crystal  space group  case  experiment  method  result
rhombohedral BSe  R3m, rhombohedral  -  -  r2SCAN+rVV10  a-axis length 3.239 Å; lattice parameter c 21.54 Å; ρ 4.571 g/cm^3; average distance from each atom to its closest neighbor 1.901 Å; closest interatomic contact involving boron 1.709 Å
δ-AuSn  P63/mmc, hexagonal  -  a = 4.323, c = 5.523 Å (NiAs (B8) type, powder, X-ray diffraction)  r2SCAN0  a-axis length 4.338 Å; lattice parameter c 5.573 Å
Ti2Ag  I4/mmm  -  a = 2.95 Å (MoSi2 type (C11b))  OFR2  a-axis length 2.921 Å; lattice parameter c 11.776 Å
monoclinic Lu6O3N2  C2/m, monoclinic  -  -  r²SCAN  a-axis length 5.774 Å; length of lattice vector b 9.982 Å; lattice parameter c 5.766 Å; ρ 11.93 g/cm^3; average distance from each atom to its closest neighbor 2.305 Å; β (conventional cell) 109.4 °
face-centered cubic Pd  -  (111) biaxial strain, ε = -1.5%  unstrained Pd (Fm-3m): density = 12 g/cm³ (near STP); unstrained Pd (cubic, Fm-3m): a = 3.89 Å  r²SCAN  a-axis length 3.891 Å; ρ 12.01 g/cm^3; average distance from each atom to its closest neighbor 2.722 Å; minimum first-shell distance around Pd 2.722 Å; maximum first-shell bond length around palladium 2.780 Å; lattice strain perpendicular to the (111) planes 1.638 %
tetragonal Sr2NiPt3Ge4  P-4m2, tetragonal  -  -  r²SCAN  a-axis length 4.359 Å; lattice parameter c 10.10 Å; ρ 9.602 g/cm^3; average distance from each atom to its closest neighbor 2.675 Å; average distance from Ge to its 4 nearest neighbors 2.512 Å
HfTi4C5  R-3m  Zr substituting for Hf, 1 in 4  -  r²SCAN  a-axis length 3.114 Å; lattice parameter c 38.02 Å; ⟨d⟩ from the doped site to its 6 NNs 2.278 Å; relative change in mean atomic volume 0.264 %
Nb7Ge  I4/mmm  +1.5% uniaxial strain along [110]  -  r²SCAN  a-axis length 4.672 Å; lattice parameter c 12.99 Å; ρ 8.471 g/cm^3; average distance from each atom to its closest neighbor 2.840 Å; minimum first-shell distance around Ge 2.855 Å; maximum first-shell bond length around germanium 2.855 Å
orthorhombic Ca2AgSi3  Fmmm, orthorhombic  substitutional tin impurity at the silicon site (Sn_Si) (site 2 of 2), 1 of 12 replaced  -  r²SCAN  a-axis length 8.383 Å; length of lattice vector b 8.691 Å; lattice parameter c 14.51 Å; ⟨d⟩ from the doped site to its 3 NNs 2.557 Å; relative change in mean atomic volume 2.604 %